| Formula | Space group | Functional | Result |
|---|---|---|---|
| Ni1 Sc1 Si2 | Immm | r2SCAN | cell volume V (32 atoms) 470.4 Å³; volume per atom 14.70 Å³ |
| CaPd4O8 | R-3m | PBEsol | cell volume V (hexagonal axes, Z = 3) 542.6 Å³ |